Computed values

orthorhombic La2AgInS5 in No. 36 by r2SCAN (remark: signs depend on the cell's orientation) -> Pockels tensor component r51 (electronic part) -0.59 pm/V, Pockels tensor component r23 (electronic part) 0.24 pm/V, Pockels tensor component r13 (electronic part) -0.59 pm/V, Pockels tensor component r33 (electronic part) 0.07 pm/V, Pockels tensor component r42 (electronic part) 0.24 pm/V
trigonal ZnO in No. 156 by r2SCAN (remark: signs depend on the cell's orientation) -> Pockels tensor component r33 (electronic part) 4.82 pm/V, Pockels tensor component r13 (electronic part) -2.08 pm/V, Pockels tensor component r51 (electronic part) -2.06 pm/V, Pockels tensor component r22 (electronic part) 0.00 pm/V
tetragonal Ca4BiSbO in No. 107 by r²SCAN and r²SCAN+rVV10 (remark: signs depend on the cell's orientation) -> Pockels tensor component r13 (electronic part) 0.15 pm/V, Pockels tensor component r33 (electronic part) -0.13 pm/V, Pockels tensor component r51 (electronic part) 0.17 pm/V
chalcopyrite CdSiAs2 in I-42d by r2SCAN (remark: signs depend on the cell's orientation) -> Pockels tensor component r63 (electronic part) -3.95 pm/V, Pockels tensor component r41 (electronic part) -3.99 pm/V
α-cristobalite GaPO4 by r2SCAN (remark: signs depend on the cell's orientation) -> Pockels tensor component r63 (electronic part) 0.45 pm/V, Pockels tensor component r52 (electronic part) 0.45 pm/V, Pockels tensor component r41 (electronic part) 0.46 pm/V
wurtzite AlSb by r²SCAN and r²SCAN+rVV10 (remark: signs depend on the cell's orientation) -> Pockels tensor component r33 (electronic part) -2.74 pm/V, Pockels tensor component r13 (electronic part) 0.93 pm/V, Pockels tensor component r51 (electronic part) 0.89 pm/V
monoclinic ZnTiAs2O6 in No. 8 by r2SCAN (remark: signs depend on the cell's orientation) -> Pockels tensor component r33 (electronic part) -2.68 pm/V, Pockels tensor component r11 (electronic part) 1.00 pm/V, Pockels tensor component r62 (electronic part) -1.16 pm/V, Pockels tensor component r21 (electronic part) -1.09 pm/V, Pockels tensor component r51 (electronic part) -0.38 pm/V, Pockels tensor component r13 (electronic part) -0.30 pm/V
La2WO6 in P212121 by r2SCAN (remark: signs depend on the cell's orientation) -> Pockels tensor component r41 (electronic part) -0.02 pm/V, Pockels tensor component r52 (electronic part) -0.02 pm/V, Pockels tensor component r63 (electronic part) -0.02 pm/V
MgIn2SnO6 in R3 by r2SCAN (remark: signs depend on the cell's orientation) -> Pockels tensor component r13 (electronic part) 0.04 pm/V, Pockels tensor component r33 (electronic part) 0.50 pm/V, Pockels tensor component r11 (electronic part) -0.30 pm/V, Pockels tensor component r22 (electronic part) -0.11 pm/V, Pockels tensor component r51 (electronic part) 0.04 pm/V, Pockels tensor component r41 (electronic part) 0.00 pm/V
BPS4 in I222 by r²SCAN and r²SCAN+rVV10 (remark: signs depend on the cell's orientation) -> Pockels tensor component r41 (electronic part) 1.32 pm/V, Pockels tensor component r52 (electronic part) 0.82 pm/V, Pockels tensor component r63 (electronic part) 0.88 pm/V
MoO3 in P63 by r2SCAN (remark: signs depend on the cell's orientation) -> Pockels tensor component r33 (electronic part) -5.54 pm/V, Pockels tensor component r51 (electronic part) -3.27 pm/V, Pockels tensor component r13 (electronic part) -2.99 pm/V, Pockels tensor component r41 (electronic part) 0.00 pm/V
hexagonal BaSnGe3O9 in No. 188 by r2SCAN (remark: signs depend on the cell's orientation) -> Pockels tensor component r22 (electronic part) -0.12 pm/V